{"compound": "SiTe2", "space_group": "P21/c", "method": "HSE06 with spin–orbit coupling", "Seebeck coefficient α (undoped, direction of maximum σ, T = 600 K) [μV K⁻¹]": -285, "Seebeck coefficient α (undoped, direction of maximum σ, T = 900 K) [μV K⁻¹]": -318, "undoped Seebeck coefficient along the second-best conducting direction at 600 K [μV K⁻¹]": -56, "zero-doping Seebeck coefficient at 900 K in the third most conductive principal direction [μV K⁻¹]": -59}